GW (G0W0 from HSE06) predicts that Cs2La2TeSe3 (P3m1) has a theoretical band-gap energy of 2.86 eV.

HSE06 predicts that Tl2MgSnO6 (R3) has a theoretical band-gap energy of 1.89 eV.